At the r2SCAN+U level, CrMg2O4 (Fd-3m, cubic) shows a crystal density of 3.84 g/cm3 and a decomposition energy ΔEd (compound minus competing phases) of 80 meV per atom. According to r2SCAN+D4, As2Cl6O2 (P21/c, monoclinic) has a crystal density of 2.77 g/cm3 and a decomposition energy ΔEd (compound minus competing phases) of -4 meV per atom. At the r2SCAN+D4 level, C2Cl3O2Pt2 (Cm, monoclinic) shows a crystal density of 5.16 g/cm3 and a decomposition energy ΔEd (compound minus competing phases) of 125 meV per atom. According to r2SCAN+U, MoO7P2 (P-1, triclinic) has a crystal density of 3.27 g/cm3 and a decomposition energy ΔEd (compound minus competing phases) of 16 meV per atom. According to r²SCAN, CuBe2O2F (Cmc21) has a crystal density of 4.33 g/cm3, a decomposition energy ΔEd (compound minus competing phases) of 195 meV per atom and a crystal binding energy relative to isolated atoms of 5.31 eV/atom. At the r²SCAN level, Ge2I6NaRb (P21, monoclinic) shows a crystal density of 4.42 g/cm3, a decomposition energy ΔEd (compound minus competing phases) of 26 meV per atom and a crystal binding energy relative to isolated atoms of 2.52 eV/atom. According to r²SCAN, Ca4In2Te5 (P-3m1, trigonal) has a crystal density of 4.75 g/cm3, a decomposition energy ΔEd (compound minus competing phases) of 42 meV per atom and a crystal binding energy relative to isolated atoms of 3.67 eV/atom. At the r²SCAN level, KTcH7 (I4/mmm) shows a crystal density of 1.80 g/cm3 and a crystal binding energy relative to isolated atoms of 2.72 eV/atom. According to r²SCAN, BRh3 (Pnma, orthorhombic) has a crystal density of 11.15 g/cm3, a decomposition energy ΔEd (compound minus competing phases) of 31 meV per atom, a crystal binding energy relative to isolated atoms of 5.83 eV/atom and a total DOS at the Fermi energy of 1.25 per eV per atom. According to r2SCAN+U, Li5MgOF5 (C2/m) (no spin) has a crystal density of 2.81 g/cm3. At the r²SCAN level, LiNi2NbO6 (R3) shows a crystal density of 5.32 g/cm3, a decomposition energy ΔEd (compound minus competing phases) of 95 meV per atom and a crystal binding energy relative to isolated atoms of 5.28 eV/atom. According to r2SCAN+rVV10, K2WCl6 (I4/mmm) has a crystal density of 3.40 g/cm3, a decomposition energy ΔEd (compound minus competing phases) of -24 meV per atom and a crystal binding energy relative to isolated atoms of 3.70 eV/atom. At the r²SCAN level, AlOsU (Cmcm, orthorhombic) shows a crystal density of 14.47 g/cm3, a decomposition energy ΔEd (compound minus competing phases) of 20 meV per atom, a crystal binding energy relative to isolated atoms of 6.13 eV/atom and a total DOS at the Fermi energy of 0.93 per eV per atom. According to r²SCAN, Mn2NO5Y2 (Pmn21, orthorhombic) has a crystal density of 5.85 g/cm3, a decomposition energy ΔEd (compound minus competing phases) of 88 meV per atom, a crystal binding energy relative to isolated atoms of 6.03 eV/atom and a total DOS at the Fermi energy of 0.09 per eV per atom. At the r²SCAN level, bismuth oxysulfide (Pnnm, orthorhombic) shows a crystal density of 8.87 g/cm3, a decomposition energy ΔEd (compound minus competing phases) of -29 meV per atom and a crystal binding energy relative to isolated atoms of 3.68 eV/atom. According to r2SCAN+U, uranyl chloride (Imma, orthorhombic) has a crystal density of 3.17 g/cm3 and a decomposition energy ΔEd (compound minus competing phases) of 53 meV per atom. Experimentally, UO2Cl2 (Pnma) has a density of 5.43 g/cm³. According to r²SCAN, OPRuY (P4/nmm, tetragonal) has a crystal density of 6.31 g/cm3, a decomposition energy ΔEd (compound minus competing phases) of -46 meV per atom, a crystal binding energy relative to isolated atoms of 6.40 eV/atom and a total DOS at the Fermi energy of 0.30 per eV per atom. At the r²SCAN level, As4K3SnV (P21, monoclinic) shows a crystal density of 3.41 g/cm3, a decomposition energy ΔEd (compound minus competing phases) of 110 meV per atom and a crystal binding energy relative to isolated atoms of 2.91 eV/atom. At the r²SCAN level, GaLaNi (Pnma, orthorhombic) shows a crystal density of 7.56 g/cm3, a decomposition energy ΔEd (compound minus competing phases) of 41 meV per atom, a crystal binding energy relative to isolated atoms of 4.38 eV/atom and a total DOS at the Fermi energy of 0.62 per eV per atom. At the r2SCAN+U level, CoHo2O14Pa4 (C2/m, monoclinic) shows a crystal density of 9.69 g/cm3 and a decomposition energy ΔEd (compound minus competing phases) of -2 meV per atom. At the r2SCAN+rVV10 level, BaBiF6 (C222, orthorhombic) shows a crystal density of 6.10 g/cm3 and a crystal binding energy relative to isolated atoms of 4.31 eV/atom. At the r²SCAN level, yttrium fluoride (P-3c1, trigonal) shows a crystal density of 5.28 g/cm3 and a crystal binding energy relative to isolated atoms of 6.15 eV/atom. When YF3 (Pnma) is measured, the cohesive energy is 6.14 eV per atom (heats of formation). When YF3 (orthorhombic YF3 type, Pnma) is measured, the density is 5.069 g/cm³ (X-ray density, X-ray diffraction). At the r2SCAN+rVV10 level, Cl7Na3Sn2 (P1, triclinic) shows a crystal density of 2.77 g/cm3, a decomposition energy ΔEd (compound minus competing phases) of 48 meV per atom and a crystal binding energy relative to isolated atoms of 3.26 eV/atom. According to r2SCAN+rVV10, Fe4V2O11 (P321) has a crystal density of 4.12 g/cm3, a decomposition energy ΔEd (compound minus competing phases) of 88 meV per atom and a crystal binding energy relative to isolated atoms of 5.55 eV/atom.